C6H8Cu2I2N2 [P-1]
functional: r2SCAN+rVV10
mean Bader charge (N): -1.22 e
mean Bader charge (H): 0.15 e
mean Bader charge (Cu): 0.43 e
mean Bader charge (C): 0.22 e
mean Bader charge (I): -0.46 e

cubic Y12Ni6Si [Im-3]
functional: r2SCAN
mean Bader charge (Ni): -1.86 e
mean Bader charge (Si): -2.42 e

triclinic (NH4)2Co(H2P2O7)2·2H2O [P-1]
functional: r2SCAN+U+rVV10
mean Bader charge (N): -1.18 e
mean Bader charge (H): 0.58 e
mean Bader charge (Co): 1.50 e
mean Bader charge (P): 3.87 e
mean Bader charge (O): -1.50 e

tetragonal CaLaFeO4 [I4mm]
functional: r2SCAN+U
mean Bader charge (Ca): 1.59 e
mean Bader charge (La): 2.12 e
mean Bader charge (Fe): 1.87 e
mean Bader charge (O): -1.39 e

WFeRh2 [I4/mmm]
functional: r2SCAN
mean Bader charge (W): 0.88 e
mean Bader charge (Fe): 0.42 e
mean Bader charge (Rh): -0.65 e

orthorhombic Sr2NpSe4 [Pbam]
functional: r2SCAN+rVV10
mean Bader charge (Sr): 1.52 e
mean Bader charge (Np): 1.93 e
mean Bader charge (Se): -1.24 e

Pd12Sn3Si [P4/mmm]
functional: r2SCAN
mean Bader charge (Pd): -0.27 e
mean Bader charge (Sn): 0.87 e
mean Bader charge (Si): 0.61 e

monoclinic C14H22 [P21/c]
functional: r2SCAN+rVV10
mean Bader charge (C): -0.01 e
mean Bader charge (H): 0.01 e

orthorhombic Sc2NbGa3 [Cmmm]
functional: r2SCAN
mean Bader charge (Sc): 1.35 e
mean Bader charge (Nb): 0.33 e
mean Bader charge (Ga): -1.01 e

cubic palladium ditelluride [Pa-3]
functional: r2SCAN
mean Bader charge (Pd): -0.14 e
mean Bader charge (Te): 0.07 e

tetragonal ZrZnIn2 [P4/mmm]
functional: r2SCAN
mean Bader charge (Zr): 1.18 e
mean Bader charge (Zn): -0.36 e
mean Bader charge (In): -0.41 e

tetragonal Pd5SnTe [P4/mmm]
functional: r2SCAN
mean Bader charge (Pd): -0.21 e
mean Bader charge (Sn): 0.83 e
mean Bader charge (Te): 0.24 e

rhombohedral K3ScCl6 [R-3]
functional: r2SCAN+rVV10
mean Bader charge (K): 0.87 e
mean Bader charge (Sc): 2.03 e
mean Bader charge (Cl): -0.77 e

orthorhombic Ba2Mg3Zn4 [Cmce]
functional: r2SCAN
mean Bader charge (Ba): 1.05 e
mean Bader charge (Mg): 1.08 e
mean Bader charge (Zn): -1.34 e

monoclinic BaSnCl6 [Cc]
functional: r2SCAN+rVV10
mean Bader charge (Ba): 1.66 e
mean Bader charge (Sn): 2.13 e
mean Bader charge (Cl): -0.63 e

tetragonal La2MgSn [P4/mmm]
functional: r2SCAN
mean Bader charge (La): 0.94 e
mean Bader charge (Mg): 0.05 e
mean Bader charge (Sn): -1.93 e

monoclinic Hf2Zr4Al3N3 [C2/c]
functional: r2SCAN
mean Bader charge (Hf): 1.45 e
mean Bader charge (Zr): 1.45 e
mean Bader charge (Al): -0.94 e
mean Bader charge (N): -1.95 e

AgPtO3 [Fd-3m]
functional: r2SCAN
mean Bader charge (Ag): 0.79 e
mean Bader charge (Pt): 1.78 e
mean Bader charge (O): -0.85 e

NiCuZn2 [P4/mmm]
functional: r2SCAN
mean Bader charge (Ni): -0.24 e
mean Bader charge (Cu): -0.14 e
mean Bader charge (Zn): 0.19 e

monoclinic LiCeO2 [P21/c]
functional: r2SCAN+U
mean Bader charge (Li): 0.88 e
mean Bader charge (Ce): 2.05 e
mean Bader charge (O): -1.46 e

cubic RbTl4F12 [Im-3m]
functional: r2SCAN
mean Bader charge (Rb): 0.91 e
mean Bader charge (Tl): 1.86 e
mean Bader charge (F): -0.70 e

monoclinic BaTa(PO4)2 [C2/m]
functional: r2SCAN
mean Bader charge (Ba): 1.72 e
mean Bader charge (Ta): 2.72 e
mean Bader charge (P): 3.89 e
mean Bader charge (O): -1.53 e

monoclinic Y4GePTe2 [P2/m]
functional: r2SCAN+rVV10
mean Bader charge (Y): 1.75 e
mean Bader charge (Ge): -2.14 e
mean Bader charge (P): -2.02 e
mean Bader charge (Te): -1.41 e

tetragonal Mn8N [I4/mmm]
functional: r2SCAN
mean Bader charge (Mn): 0.20 e
mean Bader charge (N): -1.63 e

orthorhombic Ba2SrThTe7 [Imm2]
functional: r2SCAN+rVV10
mean Bader charge (Ba): 1.40 e
mean Bader charge (Sr): 1.49 e
mean Bader charge (Th): 2.03 e
mean Bader charge (Te): -0.90 e

tetragonal YPd7Te2 [I4/mmm]
functional: r2SCAN
mean Bader charge (Y): 1.76 e
mean Bader charge (Pd): -0.32 e
mean Bader charge (Te): 0.25 e

orthorhombic Sc6Rh5Cu [Immm]
functional: r2SCAN
mean Bader charge (Sc): 1.56 e
mean Bader charge (Rh): -1.67 e
mean Bader charge (Cu): -1.02 e

Mg3Rh2Ga [Fd-3m]
functional: r2SCAN
mean Bader charge (Mg): 1.49 e
mean Bader charge (Rh): -2.28 e
mean Bader charge (Ga): 0.11 e

monoclinic MgAg6In5 [C2/m]
functional: r2SCAN
mean Bader charge (Mg): 1.54 e
mean Bader charge (Ag): -0.33 e
mean Bader charge (In): 0.09 e

Dy2Ni12As7 [P-6]
functional: r2SCAN
mean Bader charge (Dy): 1.62 e
mean Bader charge (Ni): 0.04 e
mean Bader charge (As): -0.53 e

monoclinic C18H12Br2S4 [P21/c]
functional: r2SCAN+rVV10
mean Bader charge (C): -0.09 e
mean Bader charge (H): 0.06 e
mean Bader charge (S): 0.27 e
mean Bader charge (Br): -0.03 e

CsBaUSe4 [Cmcm]
functional: r2SCAN+rVV10
mean Bader charge (Cs): 0.78 e
mean Bader charge (Ba): 1.54 e
mean Bader charge (U): 1.96 e
mean Bader charge (Se): -1.07 e